DFT results

## DyAgPb in P6₃mc, no. 186
r2SCAN results
remark: metallic, and in good metals electrons carry most of the heat
bulk over shear modulus: 1.87
longitudinal sound speed: 3.39 km/s
transverse sound speed: 1.89 km/s
mean sound speed: 2.11 km/s
Debye temperature: 216 K
minimum lattice thermal conductivity: 0.47 W/(m K)

## Hf₂VFeAl₂(010) slab in Cmcm, no. 63
r2SCAN results
work function: 3.93 eV

## PtInGe in P4/nmm, no. 129
r2SCAN results
density: 10.62 g/cm³
energy above competing phases: 24 meV/atom
cohesive energy: 4.44 eV/atom
states at Fermi level: 0.33 per eV per atom

## Ti₄Fe in I4/m, no. 87
r2SCAN results
elastic constant (C11): 188 GPa
elastic constant (C12): 98.0 GPa
elastic constant (C13): 68.0 GPa
elastic constant (C33): 190 GPa
elastic constant (C44): 50.4 GPa
elastic constant (C66): 47.6 GPa